Simulation summary

With DFT-r2SCAN, we obtain for MnCoGe [P4/nmm] an electrons per atom (filled shells, Ge 4p) of 3.3 and a band centre from the Fermi level (filled shells, Ge 4p) of -3.75 eV.
With DFT-r2SCAN, we obtain for MnPtCuGa [F-43m] a states at the Fermi level per eV per atom of its element (Mn 3d) of 0.41, a states at the Fermi level per eV per atom of its element (Pt 5d) of 0.22, a states at the Fermi level per eV per atom of its element (Cu 3d) of 0.12, a states at the Fermi level per eV per atom of its element (Ga 4s) of 0.065 and a states at the Fermi level per eV per atom of its element (Ga 4p) of 0.40.
Calculations on Lu2NiIrAl4 [Amm2] with DFT-r2SCAN yield a density of states within about 0.2 eV of the Fermi level of 0.475 states/eV per atom.
Calculations on Pt2PdIn [P21/m] with DFT-r2SCAN yield a unscreened plasma energy of free electrons of 5.12 eV, a least unscreened plasma energy over polarisations of 4.64 eV, a plasmonic quality −ε1/ε2 at 633 nm of 0.44, a sunlight absorbed by an opaque piece of 35 %, a daylight through a 10 nm film of 26 % and a width of hyperbolic range of 0.00 eV.